DFT results

r2SCAN+U+rVV10 gives RbFe2I8 (C2/m) an energy above hull (E_hull) of 150 meV atom⁻¹, a mass density of 3.89 g/cm3 and a formation energy with SOC of -0.408 eV atom⁻¹.
r²SCAN gives LiTaAs2O6 (C2) an energy above hull (E_hull) of 75 meV atom⁻¹, a cohesive energy per atom of 5.26 eV atom⁻¹, a mass density of 5.23 g/cm3 and a formation energy with SOC of -2.028 eV atom⁻¹.
r²SCAN gives La2H4S (R-3m) an energy above hull (E_hull) of 0.0 meV atom⁻¹, a cohesive energy per atom of 4.08 eV atom⁻¹ and a mass density of 5.06 g/cm3.
r2SCAN+rVV10 gives Sn2SBrCl (P2/c) an energy above hull (E_hull) of 78 meV atom⁻¹, a cohesive energy per atom of 3.31 eV atom⁻¹, a mass density of 4.27 g/cm3 and a formation energy with SOC of -0.743 eV atom⁻¹.
r²SCAN predicts that Na2Ni3Se4 (Fmmm) has an energy above hull (E_hull) of 34 meV atom⁻¹, a cohesive energy per atom of 3.53 eV atom⁻¹ and a mass density of 4.88 g/cm3.
r2SCAN+U predicts that Mn2Nb3VO12 (Pc) has an energy above hull (E_hull) of 10 meV atom⁻¹ and a mass density of 5.10 g/cm3.
r²SCAN gives CaGa2O(BO3)2 (R32) an energy above hull (E_hull) of 47 meV atom⁻¹, a cohesive energy per atom of 5.87 eV atom⁻¹ and a mass density of 3.15 g/cm3.
In experiments on VF4 (hexagonal), the density is 3.25 g/cm³ (X-ray density). r2SCAN+U+rVV10 gives VF4 (C2/m) an energy above hull (E_hull) of 52 meV atom⁻¹ and a mass density of 3.45 g/cm3.
r2SCAN+rVV10 predicts that Ba2ZnCl6 (P2_1/c) has an energy above hull (E_hull) of 14 meV atom⁻¹, a cohesive energy per atom of 4.04 eV atom⁻¹ and a mass density of 3.78 g/cm3.
r²SCAN predicts that Na4Sc3NpS8 (R-3m) has an energy above hull (E_hull) of 20 meV atom⁻¹, a cohesive energy per atom of 4.75 eV atom⁻¹, a mass density of 3.54 g/cm3 and a formation energy with SOC of -1.951 eV atom⁻¹.
r2SCAN+U gives Ba4Mn3PuO12 (C2/m) an energy above hull (E_hull) of 0.0 meV atom⁻¹ and a mass density of 6.83 g/cm3.
r²SCAN predicts that BiNpO4(OH)2 (P-1) has an energy above hull (E_hull) of 75 meV atom⁻¹, a cohesive energy per atom of 4.62 eV atom⁻¹, a mass density of 7.02 g/cm3 and a formation energy with SOC of -1.766 eV atom⁻¹.